Computed values

Crystal & Symmetry & Method & Remark & Result \\
\hline
CaNi$_3$Zn$_2$ & P6/mmm, hexagonal & r²SCAN & - & net magnetic moment 0.00 μB/formula unit \\
BaNi$_3$Se$_4$ & P2$_1$/m, monoclinic & r²SCAN & - & total spin moment 0.00 μB/formula unit \\
Fe$_5$Ga$_3$ & Cmmm, orthorhombic & r²SCAN & - & total magnetic moment per formula unit 11.31 μB \\
Na(ClO$_4$)Ne$_4$ & F-43m, cubic & PBE0 & - & magnetic moment per formula unit 0.00 μB \\
Sr3Bi2Se6 & R-3m & r2SCAN+rVV10 & - & total magnetic moment per formula unit 0.00 μB \\
potassium chromium disulfide & R-3m, rhombohedral & r²SCAN & - & total magnetic moment 3.0 μB per formula unit \\
Zr3CoIr2Sn3 & P-62m & r²SCAN & - & total magnetic moment 0.00 μB/formula unit \\
Ba$_5$Sr$_4$Ca$_4$ & Cm, monoclinic & r²SCAN & - & magnetic moment 0.80 μB per formula unit \\
CuMn$_2$(PO$_4$)$_3$ & P-1, triclinic & r2SCAN+U & the magnetic order is undecided & magnetic moment per formula unit 6.00 μB \\
Sm$_2$Mn$_3$Sb$_4$S$_{12}$ & C2/m, monoclinic & revPBE+D3 & D3 may have made this false; in its own antiferromagnetic order; 4f moments left out & total spin moment 0.00 μB/formula unit \\
VMn3O8 & R-3m & PBE+D3(BJ) & another spin order may be lower & net magnetic moment 9.98 μB/formula unit \\
NaCu4Sb2 & R-3m & r²SCAN & - & total spin moment 0.00 μB/formula unit \\
Ni$_4$PdPt$_3$ & I4/mmm, tetragonal & LDA & another spin order may be lower & magnetic moment 3.43 μB per formula unit \\
ScBC & Pmmm, orthorhombic & r²SCAN & - & net magnetic moment 0.00 μB/formula unit \\
Ir2TbB2 & Fddd, no. 70 & GGA-PBEsol & other calculations of this phase find no net moment & total magnetization 5.78 μB per formula unit \\
ZnZrN & P3 & r²SCAN & - & net magnetisation per formula unit 0.00 Bohr magnetons \\
ZnMn$_2$GeO$_6$ & R3, rhombohedral & GGA-PBEsol & - & total magnetic moment per formula unit 2.0 μB \\
Ga5O7 & Pc & r²SCAN & - & total magnetic moment per formula unit 0.00 μB \\
danburite (CaSi$_2$B$_2$O$_8$) & - & PBE0 & - & total magnetic moment 0.00 μB per formula unit \\
La$_2$OTe$_4$ & Amm2, orthorhombic & vdW-DF3-opt2 & - & magnetic moment 0.00 μB per formula unit \\
AgAsO$_2$ & Pna2$_1$, orthorhombic & r²SCAN & - & total spin moment 0.00 μB per formula unit \\
ScTiN$_2$ & P4/mmm, tetragonal & r²SCAN & - & net magnetisation per formula unit 0.00 Bohr magnetons \\
LaNbSn$_2$ & Pmma, orthorhombic & r²SCAN & - & total spin moment per formula unit 0.00 μB \\
DyInTe$_2$ & R-3m, rhombohedral & r2SCAN+rVV10 & 4f moments left out & net moment per formula unit 0.00 μB \\
HoIr & Pm-3m & r2SCAN+D4 & in its own antiferromagnetic order; 4f moments left out & magnetic moment 0.00 μB/formula unit \\
CsSnTe$_2$ & C2/m, monoclinic & r2SCAN+rVV10 & - & total spin moment 0.00 μB/formula unit \\
HoTl3 & Pm-3m & r²SCAN & other calculations of this phase find no net moment & total magnetic moment 3.86 μB/formula unit \\
Fe$_7$Pb & I4/mmm, tetragonal & SCAN & another spin order may be lower & net magnetic moment 18.5 μB/formula unit \\
Hf2VSnSe8 & P2/m & HSE06+D3(BJ) & not the ground state & magnetic moment 1.00 μB/formula unit \\
MnV$_4$O$_5$ & P-1, triclinic & r2SCAN+U & - & total magnetic moment 0.00 μB/formula unit \\
CoCu5 & Cmmm & r2SCAN+rVV10 & another spin order may be lower & net magnetisation per formula unit 1.76 Bohr magnetons \\
Cu2ZnTiS4 & P-42m & r²SCAN & - & magnetic moment 0.00 μB/formula unit \\